Computed values

When Be₂Sm₂GeO₇ [#113] is calculated with r2SCAN, the vibrational contribution to the free energy at 50 K is 81 meV/atom, the vibrational contribution to the free energy at 100 K is 80 meV/atom, the vibrational contribution to the free energy at 200 K is 73 meV/atom, the vibrational contribution to the free energy at 298 K is 59 meV/atom, the vibrational contribution to the free energy at 600 K is -16 meV/atom and the vibrational contribution to the free energy at 1000 K is -168 meV/atom.

We ran r2SCAN on GaAgCa [#12] and found that its Ga–Ga nearest-neighbor distance is 2.51 Å, its closest Ag–Ga contact distance is 2.65 Å and its closest Ca–Ag contact distance is 3.14 Å.

When AgRu₁₆Si₁₅ [#225] is calculated with r2SCAN, the shear elastic modulus is 102 GPa and the E is 273 GPa.

When Pb substituting for Mn in MnFe2Si [Fm-3m] (1 in 8) is calculated with PET-OMat-S (machine-learned potential), the energy of substitution is 4.19 eV.

We ran r2SCAN on La2Ir4Ga3Sb [P-4m2] and found that its electronic DOS at the Fermi energy is 0.43 per eV per atom.

We ran r2SCAN on PdCuAsS₂ [#36] and found that its E_f is -0.37 eV per atom.

We ran r2SCAN on In₂Pd₄YSr [#187] and found that its stiffness coefficient c11 is 138 GPa, its stiffness coefficient c12 is 74.5 GPa, its stiffness coefficient c13 is 42.9 GPa, its stiffness coefficient c33 is 84.2 GPa and its stiffness coefficient c44 is 26.6 GPa.

We ran r2SCAN on Y vacancy (V_{Y}) diffusion in YOF (yttrium oxyfluoride) (rhombohedral, q = -3) (remark: not checked against measurements) and found that its migration barrier for the second-shortest hop (3.80 Å) is 3.40 eV.

We ran r²SCAN with HSE06 band edges on an As substitutional on O (As_{O}) in wurtzite zinc oxide [#186] (growth conditions giving the lowest defect formation energy) (remark: further charges may be stable) and found that its defect formation energy E^f for a mid-gap Fermi level is 2.67 eV.

When the H interstitial (Hᵢ) in ZnTiF₆ (zinc hexafluorotitanate) [#148] is calculated with r²SCAN with HSE06 band edges, the number of unpaired spins in charge state +1 is 0.00, the number of unpaired spins in charge state 0 is 1 and the number of unpaired spins in charge state -1 is 0.00.

We ran r2SCAN on KScMo₂O₈ (potassium scandium molybdate) [#164] and found that its average volume per atom is 17.4 A^3/atom.

When AlCu [P6/mmm] (+1.2% uniaxial strain along [1-100]) is calculated with HSEsol, the lowest Γ-point phonon frequency excluding acoustic modes (imaginary reported as negative) is 71.09 cm^-1.

We ran r2SCAN on the P-Mg pair (P_{Si}–Mg_{Si}) in α-quartz silica and found that its association energy for Mg_{Si}′ + P_{Si}• ⇌ (Mg_{Si}–P_{Si})× (positive = bound) is 1.89 eV and its association energy for Mg_{Si}′′ + P_{Si}• ⇌ (Mg_{Si}–P_{Si})′ (positive = bound) is 2.71 eV.

We ran r²SCAN with HSE06 band edges on a N substitutional on O (N_{O}) in Mg₃TeO₆ (magnesium orthotellurate) [#148] (18f site, fractional coordinates 0.03, 0.19, 0.88) and found that its number of unpaired spins in charge state +1 is 2, its number of unpaired spins in charge state 0 is 1 and its number of unpaired spins in charge state -1 is 0.00.

When the N-Al pair (N_{O}–Al_{Ge}) in rutile germanium dioxide [#136] is calculated with r2SCAN (remark: Al_Ge–N_O(+3) has rearranged away from the named sites), the (−1/+3) thermodynamic transition level above the valence band edge is 0.12 eV.

When Mn₂BaP₂ [#139] is calculated with PBE0, the calculated lowest direct bandgap is 2.02 eV.

When Al₂MnTe₄ [#121] is calculated with r²SCAN+rVV10 and PBEsol+U, the stiffness coefficient c11 is 52.9 GPa, the stiffness coefficient c12 is 36.4 GPa, the stiffness coefficient c13 is 23.3 GPa, the stiffness coefficient c33 is 45.6 GPa, the stiffness coefficient c44 is 20.4 GPa and the stiffness coefficient c66 is 32.9 GPa.

When Rh₄Pd₃BaO₁₂ [#204] is calculated with r2SCAN, the electronic DOS at the Fermi energy is 0.50 per eV per atom.

When a Ca substitutional on In (Ca_{In}) in wurtzite indium antimonide [#186] is calculated with a hydrogen-like model (on r²SCAN+rVV10's band mass) (remark: a hydrogen-like estimate), the energy of the defect's acceptor level (E_VBM = 0) is 0.03 eV and the min(ET − EV, EC − ET) for the deepest defect level is 0.03 eV.

When AlPdCuZr [#216] is calculated with MS1, the DOS within ~0.2 eV of EF is 0.402 states/eV per atom and the mean magnitude of the group velocity on the Fermi surface is 4.639 10⁵ m/s.

We ran r²SCAN+rVV10 with HSE06 band edges on a Fe substitutional on Zn (Fe_{Zn}) in ordered ZnTe₀.₅Se₀.₅ [#160] (Wyckoff site 3a, x = 0, y = 0, z = 0) and found that its (0/+1) thermodynamic transition level above the valence band edge is 0.35 eV and its donor ionization energy (0/+1) is 1.20 eV.

When Na2Sr2Ag15 [R-3m] is calculated with r²SCAN, for the best-conducting or the mean polarisation (remark: above a zero of ε1 at 3.97 eV that is too damped to count), the energy of the first plasmon for the polarisation of highest conductivity or averaged over polarisations is 7.78 eV.

We ran PBEsol on NaHSe (sodium hydrogen selenide) [#166] and found that its average volume per atom is 18.6 A^3/atom.

We ran SevenNet-0 (machine-learned potential) on SnGeSi₂O₈ [#1] and found that its S-wave velocity of the polycrystalline material is 2.488 km/s and its Debye temperature derived from elastic moduli is 315.5 K.

We ran r2SCAN on WCu₃O₆ [#205] and found that its vibrational contribution to the free energy at 50 K is 64 meV/atom, its vibrational contribution to the free energy at 100 K is 62 meV/atom, its vibrational contribution to the free energy at 200 K is 51 meV/atom, its vibrational contribution to the free energy at 298 K is 33 meV/atom, its vibrational contribution to the free energy at 600 K is -60 meV/atom and its vibrational contribution to the free energy at 1000 K is -238 meV/atom.

We ran PET-MAD-S 1.6 (machine-learned potential) on Ag2CuIn [P3m1] and found that its incompressibility is 82 GPa.

When Mn₂LuSi₂ [#139] is calculated with HSE06 (remark: doubtful), the average volume per atom is 17.4 A^3/atom.

We ran r2SCAN on the 197Au Mössbauer spectrum of AuCa₆Sr₂ [#225] and found that its quadrupole splitting (QS) at the Au site is 0.00 mm/s.

We ran LDA on α-BiB3O6 [C2] and found that its modulus of elasticity in shear (isotropic) is 34.5 GPa, its aggregate Young's modulus is 83.5 GPa, its Poisson coefficient ν in the isotropic approximation is 0.212, its elastic stiffness constant C11 is 249 GPa, its elastic stiffness constant C12 is 63.7 GPa and its elastic stiffness constant C13 is 74.1 GPa.

When Im-3m Mo(110) on P42/mnm TaO2(100) is calculated with r²SCAN+rVV10, the shortest interatomic distance across the interface is 2.11 Å and the Φ(Mo) − Φ(TaO₂) is 0.363 eV.

We ran r²SCAN with HSE06 band edges on Si on P's site in NaP [P212121] (site 4a at 0.15 0.18 0.12) and found that its zero-phonon energy for electron capture at a centre of charge 0 is 0.88 eV, its structural relaxation energy after a defect of charge 0 captures an electron is 0.23 eV, its mean phonon energy Eph for capture of an electron by the 0 charge state is 26 meV, its lower bound on the Huang–Rhys factor S for electron capture in charge state 0 is 8.7, its classical electron capture barrier for charge state 0 is 0.47 eV and its peak photon energy emitted if electron capture by the 0 charge state is radiative is 0.65 eV.

We ran r²SCAN+rVV10 on a learned potential's paths on Se migration by the interstitial mechanism in Cd8Te7Se [F-43m] (path: the easiest) and found that its diffusion energy barrier is 0.42 eV.